Computed values

At the TPSS level, ordered SnS0.8Se0.2 (space group Immm, orthorhombic) shows a unit cell volume of 503.0 Å³ and a number of atoms in the cell of 20.
At the DFT (r2SCAN) level, Ga2S3 (space group P6_122, hexagonal) shows a unit cell volume of 658.5 Å³ and a number of formula units Z of 6.
According to DFT (r2SCAN), V5Ge (space group Cmmm, orthorhombic) has a cell volume of 159.8 Å³, a number of atoms in the cell of 12 and a volume per atom of 13.32 Å³.
According to PET-MAD-S 1.6+D3(BJ) (machine-learned potential), C6H12Se2 (space group P-1, triclinic) has a unit cell volume (Z = 2) of 417.6 Å³.
At the r²SCAN+D3 level, alpha-NiS (space group P63/mmc) (remark: D3 may have made this false) shows a unit-cell volume (Z = 2) of 55.24 Å³.
According to r²SCAN+rVV10, Cs2NaTl3Br6 (space group C2/m, monoclinic) has a unit cell volume of 901.9 Å³ and a number of atoms in the cell of 24.
At the PET-OMAD-S (machine-learned potential) level, W2TaMo3 (space group Cmm2, orthorhombic) shows a unit cell volume (Z = 2) of 189.6 Å³.
According to MACE-MPA-0 (machine-learned potential), SnGe2SiO8 (space group Pmm2) has a unit cell volume of 240.0 Å³, a number of formula units Z of 2 and a volume per atom of 10.00 Å³.